Calculated properties

DFT (r2SCAN) gives PtAl4 (I4/mmm) a unit cell volume of 153.9 Å³, a number of formula units Z of 2 and a volume per atom of 15.39 Å³.

r²SCAN+rVV10 gives Ba8 F2 Ir1 (C2/m, monoclinic) a unit cell volume of 1063 Å³ and a number of formula units Z of 2.

hybrid DFT (HSE06) predicts that K1 Rh1 S1 Se1 (C2/m, monoclinic) has a unit cell volume (Z = 4) of 343.3 Å³ and a volume per atom of 21.46 Å³.

DFT (LDA) predicts that Ni (nickel) (Fm$\bar{3}$m, cubic) has a cell volume of 40.10 Å³ and a number of atoms in the cell of 4.

r²SCAN+rVV10 predicts that Cs2NaRhI6 (Fm-3m) has a unit cell volume of 1547 Å³ and a number of atoms in the cell of 40.

DFT (r2SCAN) gives Ca1 La1 Pt1 (F$\bar{4}$3m, cubic) a unit-cell volume (12 atoms) of 355.0 Å³.

DFT-PBEsol predicts that Co2 Ga3 V1 (P4/mmm, tetragonal) has a unit cell volume of 73.02 Å³ and a number of formula units Z of 1.

HSEsol predicts that Cr1 Ga16 Se16 Sr7 Te16 (P2, monoclinic) has a unit cell volume (Z = 1) of 1649 Å³.

DFT (r2SCAN) gives Pt3Cu3Ga2 (Pmmm) a volume of the conventional unit cell (Z = 1) of 108.8 Å³ and a volume per atom of 13.60 Å³.

DFT-PBE predicts that HfZrO4 (Pmmn) has a volume of the conventional unit cell (12 atoms) of 136.6 Å³ and a volume per atom of 11.38 Å³.

PET-OMAD-S (machine-learned potential) gives TlCl (Fm-3m) a conventional cell volume of 253.7 Å³, a number of atoms in the cell of 8 and a volume per atom of 31.71 Å³.

PET-MAD-S 1.6 (machine-learned potential) predicts that Al1 As1 In1 P1 (Pmm2, orthorhombic) has a unit cell volume of 96.87 Å³, a number of atoms in the cell of 4 and a volume per atom of 24.22 Å³.